First-principles data

According to r²SCAN, the Ir(Co)^0 defect in CoGa2Ir [Fm-3m] (simulation box of 32 atoms) has a mean outward relaxation of the nearest neighbours around the defect of 0.044 Å and a largest displacement of a host atom of 0.044 Å.
At the r²SCAN level, the V(Al)^0 defect in Al12Ce3Ru4 [P6_3/mmc] (Wyckoff position 2b (0, 0, 0.25), in the Al-rich limit) shows a ΔE_f without atomic relaxation of 2.41 eV and a change in net magnetic moment of 0.2 Bohr magnetons.